DFT results

| Crystal | Symmetry | Case | Functional | Remark | Theoretical E_gap [eV] |
|---|---|---|---|---|---|
| Al1.875As0.125O3 | R-3c | random mixed crystal | HSE | The semilocal gap was 0.10 eV narrower at other k-points than at the end members' valleys, so the gap is too wide by about that | 5.06 |